Simulation summary

Q: What does r²SCAN+rVV10 give for I2ORb6S (Fm-3m)?
A: The I-site V_zz is 0.00 ×10²¹ V/m².

Task: estimate the r²SCAN result for BaP3Pd5 (Cmcm).
Answer: Ba-site V_zz 8.01 ×10²¹ V/m², Ba quadrupolar asymmetry parameter η_Q 0.09, size of the Ba NMR quadrupolar coupling C_Q 45.7 MHz and highest ν_NQR(Ba) 22.9 MHz